r2SCAN+rVV10 gives C6H2O2Br4 in P21/c an electrons per atom (filled shells, C 2p) of 2.5, a band centre from the valence band top (filled shells, C 2p) of -5.70 eV, an electrons per atom (filled shells, H 1s) of 0.4, a band centre from the valence band top (filled shells, H 1s) of -8.81 eV, an electrons per atom (filled shells, O 2p) of 4.6 and a band centre from the valence band top (filled shells, O 2p) of -5.67 eV. DFT (r2SCAN) gives In5Th3 in Cmcm an electrons per atom (filled shells, Th 6d) of 2.9, a band centre from the Fermi level (filled shells, Th 6d) of -1.92 eV, an electrons per atom (filled shells, Th 5f) of 0.4, a band centre from the Fermi level (filled shells, Th 5f) of -1.18 eV, an electrons per atom (filled shells, In 5s) of 1.1 and a band centre from the Fermi level (filled shells, In 5s) of -5.52 eV. DFT-PBEsol gives Co6PdPt in Fm-3m an energy of formation of 0.01 eV/atom. DFT (r2SCAN) gives USrBa2O6 in P21/c (remark: without LO-TO splitting) a top optical phonon of 713 cm-1. DFT (r2SCAN) predicts that Pd7SrSb2P2 in C2/m has a mean Bader basin volume (Sr) of 19.2 Å³, a mean Bader basin volume (Pd) of 18.9 Å³, a mean Bader basin volume (Sb) of 20.4 Å³ and a mean Bader basin volume (P) of 17.2 Å³. DFT (r2SCAN) gives V2C in P-3m1 (at 600 K) a frequency below which heat is carried (50%) of 196 cm-1 and a frequency below which heat is carried (90%) of 263 cm-1. DFT (r2SCAN) predicts that AlRbCsF6 in P3m1 has an energy of formation of -3.07 eV/atom. DFT (r2SCAN) predicts that Ca3AgSn2 in Pnma has a states at Fermi level with spin-orbit coupling of 0.41 per eV per atom. r2SCAN+rVV10 gives Tl2RbBr3 in Immm an electron mass (along b) of 0.45 m_e, an electron mass (along a) of 0.46 m_e and an electron mass (along c) of 11 m_e. r2SCAN+rVV10 gives Ir3CuY4 in Im-3m a density of states within about 0.4 eV of the Fermi level of 0.463 states/eV per atom. DFT (r2SCAN) gives tetragonal Mo2N a percent change of axes for 1 percent of volume (a) of 0.29 and a percent change of axes for 1 percent of volume (c) of 0.43. DFT (r2SCAN) predicts that Pd9MnSc2 in P4/mmm has a bulk modulus of 159 GPa. PET-OMAD-S (machine-learned potential) gives Ir3Ru3W2 in Amm2 a lowest optical phonon at the zone centre (negative if imaginary) of 104.7 cm⁻¹. SCAN+rVV10 gives ZnTi6As2(10-10) in P-62m (17.8 Å film) a work function of 3.93 eV. DFT-PBEsol predicts that BiCa2K2As in P4mm (remark: doubtful) has a hole mass (harmonic mean over directions) of 1.817 m_e. DFT (r2SCAN) predicts that SnIr2RuSc4 in R-3m has a mean Bader basin volume (Sc) of 10.2 Å³, a mean Bader basin volume (Ru) of 22.2 Å³, a mean Bader basin volume (Ir) of 27.2 Å³ and a mean Bader basin volume (Sn) of 24.7 Å³.